Computed values

According to DFT-r2SCAN, TaAg₂Cu₃ [P4mm] has a volume of 14 Å³ per atom.

According to DFT-r2SCAN, L10 FeNi [P4/mmm] has a rms displacement along one axis at 298 K (Fe) of 0.075 Å and a rms displacement along one axis at 298 K (Ni) of 0.072 Å.

At the DFT-HSE06 level, HfTi₂NiPd₃As₄ [Pm] shows a computed band gap with spin-orbit coupling of 0.00 eV.

At the r2SCAN+rVV10 with HSE06 band edges level, Mg at the In position (MgIn) in BiInSe₃ [R3m] shows a transition level above valence band (0/-1) of 0.01 eV and a transition level below conduction band (0/-1) of 1.21 eV.

According to DFT-r2SCAN, K₃Cd₂PdF₉ [P-3m1] has an energy above hull of 36 meV/atom, a cohesive energy of 3.59 eV/atom and a density of 4.16 g/cm³.

According to DFT-PBEsol, C54 TiGe2 [Fddd] (-1% uniaxial strain along [001]) has a lowest optical phonon at the zone centre (negative if imaginary) of 93.26 cm⁻¹.

According to DFT-r2SCAN, K₃BBi₂ [C2/c] has a formation energy of -0.2 eV per atom.

At the r2SCAN with HSE06 band edges level, B vacancy in CsBaB3O6 [P321] (site 6g at 0.2 0.58 0.71, in the growth that favours it most) shows a formation energy with Fermi level in mid gap of 3.36 eV.

At the r2SCAN+D4 level, Al₂Si₂O₅(OH)₄ [P1] shows a shear modulus of 29 GPa and a Young's modulus of 77 GPa. As measured, it has a shear modulus of 19.7 GPa (kaolinite) and a Young's modulus of 51.97 GPa (kaolinite).

According to DFT-r2SCAN, Zr₃O₃N₂ [Cm] has an isochoric specific heat at 298 K of 0.428 J/(g K).

At the DFT-r2SCAN level, BaSn [I41/amd] shows a colour CIELAB (L*) of 71, a colour CIELAB (a*) of 4, a colour CIELAB (b*) of -7 and a colour CIELAB (C*) of 8.

According to DFT-r2SCAN, La₃AgGa₂ [P4/mmm] has a states at the Fermi level of 0.77 per eV per atom.